DFT results

Al4Co (space group Cmmm), point defect Cl_i by r2SCAN -> volume change on inserting one Cl atom 26.1 Å^3, change in total magnetic moment of the cell on adding one Cl atom 0.00 μ_B